r2SCAN gives Ga3PdMg3Si2 (P-62m) a DOS at EF of 0.17 per eV per atom.

r2SCAN gives Zr2GeN (P63/mmc) a DOS at EF of 0.39 per eV per atom.

r2SCAN gives Ga3Ir4Mg (P4/mmm) a DOS at EF of 0.14 per eV per atom.

r2SCAN predicts that Zn3CaBa2Ge4 (P-4m2) has a DOS at EF of 0.34 per eV per atom.

r2SCAN predicts that Sc2Ni2Si (C2/c) has a DOS at EF of 0.60 per eV per atom.

r2SCAN gives PtIrRhZr (Pmmm) a DOS at EF of 0.50 per eV per atom.

r2SCAN gives Ca3YPd8 (R3m) a DOS at EF of 0.68 per eV per atom.

r2SCAN gives MoTi8Sb2 (Immm) a DOS at EF of 0.63 per eV per atom.